## rock-salt KF
HSE06 hybrid DFT results
calculated band gap Eg: 8.3 eV
experimental value: band gap = 10.8 eV

## GeSi3 (P2/m)
TPSS results
calculated band gap Eg: 0.3 eV

## zinc tin oxide (Zn2Sn3O8) (C2/m)
r2SCAN meta-GGA results
calculated band gap Eg: 2.0 eV

## rubidium niobium oxide (RbNbO3) (R3m)
DSH results
calculated band gap Eg: 5.1 eV

## InMo4O6 (P4/mbm)
HSE06 hybrid DFT results
calculated band gap Eg: 0.0 eV

## ilmenite-type ZnTiO3 (R-3), +3% biaxial strain in the (0001) plane, other dimensions held
HSEsol results
calculated band gap Eg: 4.7 eV
experimental value: unstrained ZnTiO3 (R-3): band gap = 3.1 eV

## Na2YMnO4 (C2/c)
r2SCAN+U results
calculated band gap Eg: 2.5 eV

## BaFeCr2O8 (C2/m)
r2SCAN+U results
calculated band gap Eg: 0.6 eV

## lithium barium ruthenium oxide (LiBaRu2O8) (C2/m)
HSE06 hybrid DFT results
calculated band gap Eg: 0.0 eV

## C5H8Cl8V2O5 (P21/c)
HSE06+D3(BJ) results
calculated band gap Eg: 2.1 eV

## MnPtCu2 intermetallic (I4/mmm), (100) surface plane, 3.7 Å thin film
HSE06 hybrid DFT results
calculated band gap Eg: 0.0 eV

## BeCaSi2O6 (C2/c)
HSE06 hybrid DFT results
calculated band gap Eg: 6.8 eV

## niobium tungsten chromium nitride (Nb4WCr3N4) (Amm2), under uniaxial strain of +1% in the [100] direction, other dimensions fixed
GGA-PBEsol results
calculated band gap Eg: 0.0 eV

## Co2P2O7 (C2/c)
HSE06 hybrid DFT results
calculated band gap Eg: 4.6 eV

## C16H8Cl2N2O2S2 (P-1)
HSE06 hybrid DFT results
calculated band gap Eg: 1.8 eV

## copper magnesium selenide (Cu2MgSe2) (Pnnm)
HSE06 hybrid DFT results
calculated band gap Eg: 1.1 eV

## scandium copper nickel germanide (ScCuNiGe2) (I-4m2), lattice fixed to that of YCuNiGe2
PBEsol+SOC results
calculated band gap Eg: 0.0 eV

## AcOF (F-43m)
DD-r2SCANH with spin-orbit coupling results
calculated band gap Eg: 6.9 eV

## Zr4N2SbS (P-6m2)
GGA-PBEsol results
calculated band gap Eg: 0.0 eV

## palmierite-type Nb2Ba3O8
M08-SO results
calculated band gap Eg: 8.2 eV

## VMnCoAl intermetallic (P4mm)
r2SCAN meta-GGA results
calculated band gap Eg: 0.0 eV

## GeSe2 (I-42d), P = 8 GPa
DFT-LDA results
calculated band gap Eg: 0.2 eV
experimental value: GeSe2 (amorphous) at ambient pressure: optical gap = 2.1 eV (298 K)

## ZrNi6Zn5 intermetallic (P2/m)
r2SCAN meta-GGA results
calculated band gap Eg: 0.0 eV

## BaSrCaSeO6 (F-43m)
HSE06 hybrid DFT results
calculated band gap Eg: 4.5 eV